Calculated properties

According to PBEsol, La5AgS8 [I-4] has a cell volume per atom of 22.6 Å³/atom.

According to r2SCAN, Co14Ni [P42/mnm] has a cell volume per atom of 10.9 Å³/atom.

At the HSE06 level, CrPt4Ni3 [I4/mmm] (-1.2% uniaxial strain along [001]) shows a theoretical energy band gap of 0.00 eV.

At the r2SCAN+rVV10 level, Ba2LaIn2Bi4 [C2/m] shows a D(EF) of 0.38 per eV per atom.